Computed values

Crystal	Symmetry	Case	Method	Eu isomer shift δ (vs. EuF$_{3}$) [mm/s]
C$_{22}$H$_{24}$Eu$_{2}$O$_{16}$	P$\bar{1}$, triclinic	151Eu Mössbauer spectrum	r2SCAN+rVV10	1.1
europium aluminum borate (EuAl$_{3}$(BO$_{3}$)$_{4}$)	C2, monoclinic	151Eu Mössbauer spectrum	r²SCAN	1.3